Calculations on β-mercuric sulfide with r²SCAN yield a volume of the unit cell of 208.4 Å³ and a number of atoms in the cell of 8.
With r²SCAN+rVV10, we obtain for rhombohedral barium orthoarsenate in R-3m a volume of the unit cell (hexagonal axes) of 606.5 Å³ and a number of formula units Z of 3.
Calculations on RaAgSH in P4/nmm with r²SCAN yield a volume of the unit cell of 179.2 Å³ and a number of atoms in the cell of 8.
Calculations on ideal beta-cristobalite germania with GGA-PBE yield a volume of the unit cell (Z = 8) of 514.6 Å³.
Calculations on CuAgAu14 in Amm2 with r²SCAN yield a volume of the unit cell of 551.0 Å³ and a number of atoms in the cell of 32.
Calculations on trigonal Cl1 F1 Hf1 O6 P2 in P3m1 with HSE06+D3 yield a volume of the unit cell (11 atoms) of 181.2 Å³.
Calculations on tetragonal Hf5 In1 Ru4 in P4/mmm with r²SCAN yield a volume of the unit cell of 179.4 Å³, a number of atoms in the cell of 10 and a volume per atom of 17.94 Å³.
Calculations on cubic Al1 Mn2 W1 in Fm-3m with PW91 yield a volume of the unit cell of 205.3 Å³, a number of formula units Z of 4 and a volume per atom of 12.83 Å³.
Calculations on Zr2AlC MAX phase in P63/mmc with GGA-PBEsol yield a volume of the unit cell of 136.2 Å³ and a number of formula units Z of 2.
With PBE+D3(BJ), we obtain for Te in Cmmm a volume of the unit cell of 63.51 Å³ and a number of atoms in the cell of 2.
Calculations on orthorhombic Al1 Ga2 Mg8 in Immm with r²SCAN yield a volume of the unit cell of 452.3 Å³ and a number of formula units Z of 2.
With PET-OMat-S (machine-learned potential), we obtain for orthorhombic Sc4 Se3 Si1 in Cmmm a volume of the unit cell of 330.4 Å³, a number of formula units Z of 2 and a volume per atom of 20.65 Å³.
With r²SCAN, we obtain for monoclinic Au1 Cu1 S3 Se1 in P2_1/m a volume of the unit cell of 246.6 Å³, a number of formula units Z of 2 and a volume per atom of 20.55 Å³.
With AM05, we obtain for orthorhombic Cd1 Cu2 S2 Sn1 Te2 in Fmm2 a volume of the unit cell (32 atoms) of 804.7 Å³.
Calculations on NaNbO3 in R3c with GGA-PBEsol yield a volume of the unit cell (hexagonal axes, 30 atoms) of 357.5 Å³.
With r²SCAN+U, we obtain for monoclinic F7 Na3 Np1 in Cm a volume of the unit cell (22 atoms) of 330.2 Å³.
With optB86b-vdW, we obtain for tetragonal Hf2 Nb2 Zn1 in I4/mmm a volume of the unit cell (10 atoms) of 186.3 Å³.
With r²SCAN, we obtain for orthorhombic Cs2 F5 Gd1 H1 Na1 in Amm2 a volume of the unit cell (80 atoms) of 1516 Å³.
With r²SCAN, we obtain for In3AlPAs3 in R3m a volume of the unit cell (hexagonal axes, 24 atoms) of 631.9 Å³ and a volume per atom of 26.33 Å³.
Calculations on cubic Ce1 La1 Ru4 in F-43m with GGA-PBEsol yield a volume of the unit cell (24 atoms) of 426.0 Å³.
Calculations on trigonal Ni1 P1 Te1 in P3m1 with rVV10 yield a volume of the unit cell (3 atoms) of 58.36 Å³.
With r²SCAN+rVV10, we obtain for tetragonal selenium monosulfide in P4/nmm a volume of the unit cell of 98.68 Å³, a number of formula units Z of 2 and a volume per atom of 24.67 Å³.
Calculations on SrHg2 in P6/mmm with LDA (remark: doubtful: the pseudopotential, basis or grid may have caused an error) yield a volume of the unit cell of 75.73 Å³ and a number of atoms in the cell of 3.
Calculations on tetragonal Ca1 Pb2 Zn2 in P4/nmm with PET-OMAD-S (machine-learned potential) yield a volume of the unit cell (Z = 2) of 249.6 Å³.